DFT results

NiTeO3 (Pnma), start: r²SCAN / spin-polarised G0W0@r2SCAN (with r2SCAN+U's spin-orbit coupling added) / r2SCAN+G0W0 band gap with SOC 3.80 eV / conduction band edge spin splitting (r2SCAN+G0W0 with SOC) 0.00 eV / r2SCAN+G0W0+SOC separation between the conduction band edge and the lowest unoccupied d state 0.00 eV
orthorhombic VPO4 (Cmcm, no. 63), start: r²SCAN / spin-polarised G0W0@r2SCAN (with PBEsol+U's spin-orbit coupling added) / r2SCAN+G0W0 band gap with SOC 2.76 eV / conduction band edge spin splitting (r2SCAN+G0W0 with SOC) 0.00 eV / r2SCAN+G0W0+SOC separation between the conduction band edge and the lowest unoccupied d state 0.00 eV